DFT results

We ran r2SCAN+rVV10 on RuPdSb (F-43m, cubic) and found that its unit cell volume (12 atoms) is 220.2 Å³.
When MgAgAs-type LuPtSb is calculated with DFT (r2SCAN), the conventional cell volume is 273.8 Å³ and the number of atoms in the cell is 12.
We ran r2SCAN+rVV10 on RbCdAs (P6_3/mmc, hexagonal) and found that its unit cell volume is 188.6 Å³ and its number of formula units Z is 2.
When CaMg5Bi4 (P-3m1) is calculated with r2SCAN+rVV10, the volume of the unit cell (Z = 1) is 285.6 Å³.
We ran DFT (r2SCAN) on Mn2Ni8Ga4AlSi (R-3m, rhombohedral) and found that its conventional cell volume (hexagonal axes) is 567.8 Å³ and its number of formula units Z is 3.
When CsNb4Br11 (Pmma, orthorhombic) is calculated with r2SCAN+rVV10, the unit-cell volume (32 atoms) is 866.9 Å³.
When MgTaVO2F8 (Cm, monoclinic) is calculated with r2SCAN+D3(BJ), the cell volume V is 381.4 Å³, the number of formula units Z is 2 and the volume per atom is 14.67 Å³.
We ran DFT (r2SCAN) on cubic ZrOS and found that its unit-cell volume (12 atoms) is 187.3 Å³ and its volume per atom is 15.61 Å³.
When LaGdBe2O5 (P-1, triclinic) is calculated with DFT (r2SCAN), the unit cell volume (18 atoms) is 197.6 Å³ and the volume per atom is 10.98 Å³.
When PbSb2Te4 (I-4m2, tetragonal) is calculated with DFT-PBEsol, the unit cell volume is 468.9 Å³ and the number of atoms in the cell is 14.
We ran EAM (force field) on AgCu2Al (F-43m, cubic) and found that its unit-cell volume (16 atoms) is 232.9 Å³ and its volume per atom is 14.56 Å³.
We ran hybrid DFT (HSE06) on YSH (P63/mmc) and found that its cell volume V is 90.10 Å³, its number of formula units Z is 2 and its volume per atom is 15.02 Å³.
When H12CuSnN2O6 (P-1, triclinic) is calculated with SevenNet-0+D3(BJ) (machine-learned potential), the unit-cell volume is 168.1 Å³ and the number of formula units Z is 1.
We ran WC on SrCrF6 (R-3m, rhombohedral) and found that its volume of the unit cell (hexagonal axes, Z = 3) is 292.9 Å³ and its volume per atom is 12.20 Å³.
We ran DFT (r2SCAN) on ZrHf7Si8 (Pmmm, orthorhombic) and found that its unit cell volume is 281.8 Å³ and its number of formula units Z is 1.
We ran LAK on KRbMg2Bi2 (P4mm) and found that its cell volume is 216.8 Å³, its number of formula units Z is 1 and its volume per atom is 36.13 Å³.